First-principles data

compound	space group	theory	e⁻ polaron binding energy [meV]	electron polaron mass [m0]	mean energy of the longitudinal polar phonons [meV]
10H-silicon carbide	P3m1	DFT (r2SCAN)	55	0.53	121